According to PET-MAD-S 1.6 (machine-learned potential), Li3Lu3SeS5 (Cm) has a unit cell volume of 474.3 Å³ and a number of formula units Z of 2. At the r2SCAN+U level, orthorhombic KV3O7 (Pmmn) shows a unit cell volume of 320.8 Å³ and a number of atoms in the cell of 22. According to r²SCAN, orthorhombic GdNiIn2 (Cmcm) has a unit cell volume of 334.2 Å³, a number of atoms in the cell of 16 and a volume per atom of 20.89 Å³. According to HSE06, MgLi3 (Pm-3m) has a unit cell volume of 81.43 Å³, a number of atoms in the cell of 4 and a volume per atom of 20.36 Å³. At the WC level, trigonal Mg3As2 shows a unit cell volume (Z = 1) of 107.3 Å³. At the r²SCAN level, CsSbSe2 (P21/c) shows a unit cell volume (16 atoms) of 590.4 Å³. At the PBEsol level, tetragonal LaZnSi (I4_1md) shows a unit cell volume (12 atoms) of 260.0 Å³ and a volume per atom of 21.66 Å³. According to r²SCAN, calciborite (CaB2O4) (Pccn) has a unit cell volume (Z = 8) of 579.0 Å³ and a volume per atom of 10.34 Å³. At the r²SCAN level, monoclinic Sc6PdP2S3 (C2/m) shows a unit cell volume (24 atoms) of 443.0 Å³ and a volume per atom of 18.46 Å³. According to PBE, tetragonal HfZr2TiSe8 (I-42m) has a unit cell volume of 575.0 Å³ and a number of formula units Z of 2. At the r²SCAN level, orthorhombic Pt3HgO6 (Cmmm) shows a unit cell volume of 240.7 Å³ and a number of formula units Z of 2. At the r²SCAN level, monoclinic LiAl(SeO4)2 (C2) shows a unit cell volume of 381.6 Å³ and a number of atoms in the cell of 24.